[r2SCAN+rVV10] NbC (100)–1L ZrSe₂ interface: work of adhesion W_adh for rigid separation = 0.915 J/m^2, vertical distance between the monolayer and the surface = 2.849 Å, contact work function = 3.764 eV, vacuum-level shift ΔE_vac upon sheet adsorption = 1.258 eV
[r2SCAN+rVV10] monolayer MoSSe (S side down) on Ru(0001): work of adhesion W_adh for rigid separation = 1.680 J/m^2, vertical distance between the monolayer and the surface = 2.238 Å, contact work function = 5.153 eV, vacuum-level shift ΔE_vac upon sheet adsorption = -0.856 eV
[r2SCAN+rVV10] monolayer GaS on Sb(01-12): work of adhesion W_adh for rigid separation = 0.288 J/m^2, vertical distance between the monolayer and the surface = 3.37 Å, contact work function = 4.28 eV, vacuum-level shift ΔE_vac upon sheet adsorption = 0.0176 eV
[r2SCAN+rVV10] Pb (111)–1L TiS₃ interface: work of adhesion W_adh for rigid separation = 0.500 J/m^2, vertical distance between the monolayer and the surface = 3.23 Å, contact work function = 3.81 eV, vacuum-level shift ΔE_vac upon sheet adsorption = 1.13 eV
[r2SCAN+rVV10] Nb₂CS₂–1L PtSe₂ interface: work of adhesion W_adh for rigid separation = 0.306 J/m^2, vertical distance between the monolayer and the surface = 3.26 Å, contact work function = 5.75 eV, vacuum-level shift ΔE_vac upon sheet adsorption = -0.285 eV
[r2SCAN+rVV10] 1T-TaS₂–1L SnSe interface: work of adhesion W_adh for rigid separation = 0.354 J/m^2, vertical distance between the monolayer and the surface = 3.159 Å, contact work function = 5.192 eV
[r2SCAN+rVV10] Au (100)–1L arsenene interface: work of adhesion W_adh for rigid separation = 0.925 J/m^2, vertical distance between the monolayer and the surface = 2.47 Å, contact work function = 5.18 eV, vacuum-level shift ΔE_vac upon sheet adsorption = -0.796 eV
[r2SCAN+rVV10] CoSi₂ (111)–1L WSe₂ interface: work of adhesion W_adh for rigid separation = 0.378 J/m^2, vertical distance between the monolayer and the surface = 3.199 Å, contact work function = 5.282 eV, vacuum-level shift ΔE_vac upon sheet adsorption = -0.322 eV
[r2SCAN+rVV10] monolayer PtSe2 on In(101): work of adhesion W_adh for rigid separation = 0.556 J/m^2, vertical distance between the monolayer and the surface = 2.87 Å, contact work function = 3.88 eV, vacuum-level shift ΔE_vac upon sheet adsorption = 0.809 eV
[r2SCAN+rVV10] Ru (11-20)–1L SnSe interface (remark: the sheet didn't stay whole): work of adhesion W_adh for rigid separation = 4.561 J/m^2, contact work function = 4.514 eV, vacuum-level shift ΔE_vac upon sheet adsorption = 0.035 eV
[r2SCAN+rVV10] Cd (0001)–1L TiS₃ interface: work of adhesion W_adh for rigid separation = 0.591 J/m^2, vertical distance between the monolayer and the surface = 3.09 Å, contact work function = 3.89 eV, vacuum-level shift ΔE_vac upon sheet adsorption = 1.03 eV
[r2SCAN+rVV10] Co (10-10)–1L HfSe₂ interface: work of adhesion W_adh for rigid separation = 1.071 J/m^2, vertical distance between the monolayer and the surface = 2.094 Å, contact work function = 4.838 eV, vacuum-level shift ΔE_vac upon sheet adsorption = -0.028 eV
[r2SCAN+rVV10] monolayer α-In2Se3 (tetrahedral In down) on Nb2CS2: work of adhesion W_adh for rigid separation = 0.263 J/m^2, vertical distance between the monolayer and the surface = 3.33 Å, contact work function = 5.90 eV, vacuum-level shift ΔE_vac upon sheet adsorption = 0.743 eV
[r2SCAN+rVV10] PtTe₂–1L α-In₂Se₃ (octahedral In down) interface: work of adhesion W_adh for rigid separation = 0.371 J/m^2, vertical distance between the monolayer and the surface = 2.982 Å, contact work function = 4.351 eV, vacuum-level shift ΔE_vac upon sheet adsorption = -0.562 eV
[r2SCAN+rVV10] monolayer MoSSe (S side down) on Cu(110): work of adhesion W_adh for rigid separation = 1.162 J/m^2, vertical distance between the monolayer and the surface = 2.135 Å, contact work function = 4.473 eV, vacuum-level shift ΔE_vac upon sheet adsorption = -0.374 eV
[r2SCAN+rVV10] Ta (110)–1L WSi₂N₄ interface: work of adhesion W_adh for rigid separation = 0.360 J/m^2, vertical distance between the monolayer and the surface = 3.66 Å, contact work function = 4.95 eV, vacuum-level shift ΔE_vac upon sheet adsorption = -0.835 eV
[r2SCAN+rVV10] Pd (111)–1L MoSi₂N₄ interface: work of adhesion W_adh for rigid separation = 0.638 J/m^2, vertical distance between the monolayer and the surface = 2.753 Å, contact work function = 5.304 eV, vacuum-level shift ΔE_vac upon sheet adsorption = -1.098 eV
[r2SCAN+rVV10] ZrC (100)–1L phosphorene interface: work of adhesion W_adh for rigid separation = 0.727 J/m^2, vertical distance between the monolayer and the surface = 2.97 Å, contact work function = 4.09 eV, vacuum-level shift ΔE_vac upon sheet adsorption = 0.432 eV
[r2SCAN+rVV10] WSi₂ (110)–1L SnS interface: work of adhesion W_adh for rigid separation = 1.480 J/m^2, vertical distance between the monolayer and the surface = 2.675 Å, contact work function = 4.312 eV, vacuum-level shift ΔE_vac upon sheet adsorption = -0.476 eV
[r2SCAN+rVV10] monolayer WSe2 on Cu(100): work of adhesion W_adh for rigid separation = 0.855 J/m^2, vertical distance between the monolayer and the surface = 2.48 Å, contact work function = 4.661 eV, vacuum-level shift ΔE_vac upon sheet adsorption = -0.445 eV
[r2SCAN+rVV10] Mo (110)–1L MoSi₂N₄ interface: work of adhesion W_adh for rigid separation = 0.857 J/m^2, vertical distance between the monolayer and the surface = 2.412 Å, contact work function = 4.861 eV, vacuum-level shift ΔE_vac upon sheet adsorption = -1.413 eV
[r2SCAN+rVV10] Pb (111)–1L SnSe₂ interface: work of adhesion W_adh for rigid separation = 0.629 J/m^2, vertical distance between the monolayer and the surface = 2.89 Å, contact work function = 3.93 eV
[r2SCAN+rVV10] Ti₃C₂Cl₂–1L TiS₃ interface: work of adhesion W_adh for rigid separation = 0.284 J/m^2, vertical distance between the monolayer and the surface = 3.33 Å, contact work function = 4.53 eV, vacuum-level shift ΔE_vac upon sheet adsorption = 0.522 eV
[r2SCAN+rVV10] Co (0001)–1L MoS₂ interface: work of adhesion W_adh for rigid separation = 1.29 J/m^2, vertical distance between the monolayer and the surface = 2.18 Å, contact work function = 5.18 eV, vacuum-level shift ΔE_vac upon sheet adsorption = -0.301 eV